We ran HSE06 on CoCu4 (No. 12) (remark: doubtful) and found that its cell volume (10 atoms) is 119.3 Å³. We ran SevenNet-0 (machine-learned potential) on KBi2NbS6 (No. 12) and found that its cell volume is 1072 Å³ and its number of atoms in the cell is 40. When AgAl2S3I (No. 8) is calculated with r2SCAN, the cell volume (Z = 2) is 344.8 Å³. We ran PET-OMat-S (machine-learned potential) on Sn5Pb3S2Se2Te4 (No. 107) and found that its cell volume (Z = 2) is 988.7 Å³. We ran r2SCAN on Ag2CdGeS2Se2 (No. 42) and found that its cell volume (Z = 4) is 789.1 Å³. When Ba2Au2In (Immm) is calculated with PBEsol, the cell volume (Z = 2) is 292.6 Å³. When Sb2TeSe2 (No. 160) is calculated with r2SCAN+D4, the cell volume (hexagonal axes, Z = 3) is 438.8 Å³. When Zn4(P2Se6)3 (No. 12) is calculated with r2SCAN+rVV10, the cell volume is 1434 Å³ and the number of atoms in the cell is 56. We ran rev-vdW-DF2 on samarium oxide bromide (No. 129) and found that its cell volume is 123.4 Å³ and its number of atoms in the cell is 6. When cubic caesium potassium antimonide is calculated with r2SCAN, the cell volume is 644.6 Å³, the number of formula units Z is 4 and the volume per atom is 40.29 Å³. We ran optB86b-vdW on SnGeTe2 (No. 31) and found that its cell volume is 238.2 Å³ and its number of atoms in the cell is 8. We ran r2SCAN on YNi2In3 (No. 63) and found that its cell volume (24 atoms) is 458.9 Å³. We ran PET-MAD-S 1.6+D3(BJ) (machine-learned potential) on KCdSbBrCl5 (No. 1) and found that its cell volume is 274.9 Å³ and its number of formula units Z is 1. When In4BrClI2 (No. 8) is calculated with PET-OMat-S (machine-learned potential), the cell volume is 581.3 Å³ and the number of formula units Z is 2. When Li2VSbO6 (No. 83) is calculated with PET-OMat-S (machine-learned potential), the cell volume is 106.8 Å³ and the number of atoms in the cell is 10. We ran PBE on MoRu (P-6m2) and found that its cell volume is 29.84 Å³ and its number of formula units Z is 1. We ran PBEsol on Ga4B3P7 (No. 146) and found that its cell volume (hexagonal axes, Z = 3) is 668.8 Å³. When Sr3In2Ga3 (No. 63) is calculated with r2SCAN, the cell volume (32 atoms) is 884.2 Å³. When LiPt2In (No. 225) is calculated with r2SCAN, the cell volume is 248.3 Å³, the number of atoms in the cell is 16 and the volume per atom is 15.52 Å³. We ran r2SCAN on K3Cu3As2 (No. 166) and found that its cell volume (hexagonal axes, 24 atoms) is 587.0 Å³. We ran PBE on γ-Ag2WO4 (Fd-3m) and found that its cell volume (Z = 8) is 853.4 Å³. When rocksalt columbium carbide (No. 225) is calculated with PBEsol, the cell volume (Z = 4) is 87.80 Å³. We ran PET-OMAD-S (machine-learned potential) on CaPdAu4 (No. 216) and found that its cell volume is 448.5 Å³, its number of formula units Z is 4 and its volume per atom is 18.69 Å³. We ran r2SCAN+rVV10 on K2Te2 (P-62m) and found that its cell volume (Z = 3) is 502.1 Å³. When Zr3Sc3Ru2Pt4 (I4/mmm) is calculated with AM05, the cell volume (Z = 2) is 414.6 Å³. We ran r2SCANh on ZrIr (Pm-3m) and found that its cell volume is 35.68 Å³ and its number of atoms in the cell is 2. We ran optB88-vdW on MoAg (Cmmm) and found that its cell volume (4 atoms) is 65.54 Å³. We ran PBE on hcp elemental ruthenium (No. 194) and found that its cell volume is 27.46 Å³ and its number of atoms in the cell is 2. When In3PAs2 (No. 156) is calculated with PBE, the cell volume is 171.1 Å³, the number of formula units Z is 1 and the volume per atom is 28.52 Å³. We ran SevenNet-l3i5+D3(BJ) (machine-learned potential) on Na2H4InO4Cl (P4/nmm) and found that its cell volume is 315.3 Å³, its number of atoms in the cell is 24 and its volume per atom is 13.14 Å³. We ran PBE+D3(BJ) on TaMoN2I2 (No. 187) and found that its cell volume (6 atoms) is 101.7 Å³ and its volume per atom is 16.96 Å³. We ran EAM (force field) on TaMo2Pt (No. 40) and found that its cell volume is 265.5 Å³ and its number of atoms in the cell is 16.